Computed values

## AgBiCdF<sub>6</sub> (No. 174)
r²SCAN shifted to the HSE06 gap results
static refractive index n(0): 1.77
electronic contribution to the dielectric constant: 3.13
index of refraction n for 589 nm light: 1.79
double refraction at long wavelengths: 0.021
birefringence at 589 nm: 0.021
Abbe number: 46

## Li<sub>3</sub>UN<sub>3</sub> (No. 162)
hybrid DFT (HSE06) results
computed bandgap energy: 2.7 eV

## ZnIn<sub>2</sub>Se<sub>2</sub>S<sub>2</sub> (No. 1)
r²SCAN+rVV10 results
linear pressure coefficient of E<sub>g</sub>: 26.5 meV/GPa
computed dE_g/d ln V: -1.06 eV
computed logarithmic volume derivative of the minimum direct bandgap: -1.06 eV
bulk modulus of elasticity: 39.9 GPa

## Cu2MgSiTe3S (Cm), Al on Mg's site
r²SCAN+rVV10 with HSE06 band edges results
E(+1/0) - E<sub>VBM</sub>: 1.38 eV
E<sub>CBM</sub> - E(+1/0): 0.34 eV

## TiN(001)/Al-terminated AlB<sub>2</sub>(0001) interface
r²SCAN+rVV10 results
remark: this method failed its lab check
W<sub>sep</sub>: 1.51 J m⁻²
adhesion energy W<sub>ad</sub> (capped at twice the metal's surface energy): 1.51 J m⁻²
angle of contact: 99 degrees

## ordered In<sub>0.5</sub>Ga<sub>1.5</sub>O<sub>3</sub> (No. 8)
DFT (r2SCAN) results
electron mass in a direction 23° away from the perpendicular to the b–c plane: 0.25 mₑ
m<sub>e</sub>* at 23° from c: 0.26 mₑ
electron m* (∥ b): 0.27 mₑ

## DyIr3B2 (P6/mmm)
r²SCAN + SOC results
remark: The undoped crystal's own electrons and holes change the coefficient by 10 μV/K or more up to 10²¹ per cm³ at 300 K, up to 10²¹ at 600 K and up to 10²¹ at 900 K, and the second set's often at heavier doping and lower temperature too. Those values, of which some even have their sign reversed, hang on the overlap, and on giving electrons and holes the same relaxation time. r2SCAN can close a real gap. In the DFT code and without spin-orbit coupling, HSE06 gives these bands no gap
thermopower S (undoped, T = 300 K): -11 uV/K
thermopower S (undoped, T = 600 K): -21 uV/K
thermopower S (undoped, T = 900 K): -28 uV/K

## Ca5ZnO6 (C2/m), Li on Zn's site
r²SCAN with HSE06 band edges results
remark: further charges may be stable
zero-phonon line energy E<sub>ZPL</sub> for capture of an electron by the defect with charge 0: 4.30 eV
Franck–Condon relaxation energy on electron trapping by the 0 charge state: 0.97 eV
average phonon energy ⟨ħω⟩ for electron trapping at a defect of charge 0: 54 meV
lower-bound Huang-Rhys factor for capture of an electron by the defect with charge 0: 18.1
classical barrier height E<sub>b</sub> for radiationless electron capture at defect charge 0: 2.84 eV
E<sub>em</sub> (radiative e⁻ capture, initial charge 0): 3.33 eV

## Sr<sub>2</sub>Cu<sub>4</sub>AuAs<sub>3</sub> (No. 115)
DFT (r2SCAN) results
ω<sub>p</sub>: 3.57 eV
v<sub>F</sub>,rms: 6.23 ×10⁵ m/s
ρλ: 27.5 ×10⁻¹⁶ Ω m²
min. plasma freq.: 1.62 eV
maximum plasma energy ħω_p: 4.21 eV
resistivity × MFP along the best axis: 20.6 ×10⁻¹⁶ Ω m²

## Rb<sub>4</sub>RuO<sub>4</sub> (No. 12)
DFT (r2SCAN) results
total magnetic moment per atom: 0.0 μB/atom

## Mg<sub>3</sub>La (No. 221)
HSEsol results
computed bandgap energy: 0.0 eV
measured: Mg3La (Fm-3m): band gap 0 eV (a metal, no gap)

## Pd<sub>8</sub>P (No. 139)
DFT (r2SCAN) results
volume: 15 Å3/atom

## KSmP<sub>2</sub>S<sub>6</sub> (No. 4)
DFT (r2SCAN) results
vibrational Helmholtz free energy at 50 K: 45 meV/atom
vibrational Helmholtz free energy at 100 K: 42 meV/atom
vibrational Helmholtz free energy at 200 K: 26 meV/atom
vibrational Helmholtz free energy at 298 K: 0.0 meV/atom
vibrational Helmholtz free energy at 600 K: -118 meV/atom
vibrational Helmholtz free energy at 1000 K: -332 meV/atom

## MgAl2S4 (R-3m)
r²SCAN+rVV10 results
remark: without LO-TO splitting
highest-frequency Γ mode without LO–TO splitting: 597 cm-1

## ordered Ni<sub>3</sub>As<sub>0.5</sub>P<sub>0.5</sub> (No. 38)
DFT (r2SCAN) results
ρλ product along the least favorable axis: 13.5 ×10⁻¹⁶ Ω m²

## TiNb<sub>2</sub>Si<sub>2</sub> (No. 127), -2.25% biaxial strain in the (001) plane, other dimensions held
DFT-LDA results
computed bandgap energy: 0.0 eV

## Sr<sub>2</sub>Hf<sub>3</sub>S<sub>8</sub> (No. 12)
r²SCAN+rVV10 and r²SCAN results
effective LO phonon energy ħω_LO: 35 meV

## Hf<sub>6</sub>CrSi<sub>2</sub> (No. 189)
DFT (r2SCAN) results
total magnetic moment per atom: 0.0 μB/atom

## WCoRu<sub>2</sub> (No. 123)
DFT (r2SCAN) results
ω<sub>p</sub>: 5.04 eV
v<sub>F</sub>,rms: 4.10 ×10⁵ m/s
ρλ: 8.66 ×10⁻¹⁶ Ω m²
min. plasma freq.: 4.80 eV
maximum plasma energy ħω_p: 5.48 eV
resistivity × MFP along the best axis: 7.52 ×10⁻¹⁶ Ω m²

## Sc4Pt3Au (R-3m)
DFT (r2SCAN) results
remark: metallic, and in good metals electrons carry most of the heat
ratio of bulk to shear moduli (K/G): 3.15
v<sub>l</sub>: 4.27 km s⁻¹
sound velocity v<sub>T</sub> (shear mode): 2.02 km s⁻¹
average sound speed v<sub>avg</sub>: 2.27 km s⁻¹
T<sub>Debye</sub>: 257 K
minimum phonon thermal conductivity: 0.67 W/mK

## K<sub>3</sub>Ag<sub>2</sub>PuBr<sub>9</sub> (No. 12)
r²SCAN+U results
computed bandgap energy: 0.0 eV

## C2/c Pd5B2(100) on P42/m La2Pd2O5(110)
r²SCAN+rVV10 results
shortest nearest-neighbour distance across the interface: 1.37 Å
dipole-induced potential shift at the interface: 2.27 eV

## 2H-WS2 (P63/mmc)
HSE06 with spin-orbit coupling where it matters, at 300 K results
density of states effective mass for electrons m<sub>de</sub> with the HSE06 hybrid functional: 1.82 mₑ

## NaSbP<sub>2</sub>S<sub>6</sub> (No. 14)
DFT (r2SCAN) results
stiffness matrix element C<sub>11</sub>: 37.2 GPa
stiffness matrix element C<sub>12</sub>: 16.8 GPa
stiffness matrix element C<sub>13</sub>: 11.9 GPa
stiffness matrix element C<sub>22</sub>: 35.8 GPa
stiffness matrix element C<sub>23</sub>: 8.4 GPa
stiffness matrix element C<sub>33</sub>: 32.8 GPa